Simulation summary

r2SCAN+rVV10 predicts that Cs2CuNbS4 (#70) has a cell volume V (64 atoms) of 1907 Å³ and a volume per atom of 29.80 Å³.

r2SCAN gives CsBrF2 (#12) a volume of the conventional unit cell of 248.5 Å³ and a number of atoms in the cell of 8.

rigid-ion Morse (force field) gives Ca2ZnO3 (#36) a volume of the unit cell of 355.0 Å³, a number of formula units Z of 4 and a volume per atom of 14.79 Å³.

r2SCAN gives CoNiSi2 (Pmn21) a volume of the conventional unit cell of 93.44 Å³ and a number of formula units Z of 2.

r2SCAN+SOC gives LaPtGe2As (#107) a conventional cell volume (Z = 2) of 205.1 Å³ and a volume per atom of 20.51 Å³.

vdW-DF-cx gives HfNb2S6 (#162) a cell volume (Z = 1) of 175.2 Å³ and a volume per atom of 19.46 Å³.

HSE06 gives aluminum arsenite (#62) a conventional cell volume of 195.8 Å³ and a number of formula units Z of 4.

r2SCAN+rVV10 predicts that Ta5SeS (#107) has a cell volume of 249.2 Å³, a number of atoms in the cell of 14 and a volume per atom of 17.80 Å³.

optB88-vdW predicts that Sn4GeS4Se6 (P3m1) has a unit cell volume (15 atoms) of 376.7 Å³ and a volume per atom of 25.11 Å³.

r2SCAN+rVV10 gives Al2B3N3Sb2 (#160) a volume of the conventional unit cell (hexagonal axes, Z = 3) of 381.9 Å³.

r2SCAN gives Pd5SiBi (#123) a unit cell volume of 114.7 Å³ and a number of formula units Z of 1.

B3LYP predicts that Bi2Mo2O9 (#14) has a conventional cell volume of 1641 Å³ and a number of atoms in the cell of 104.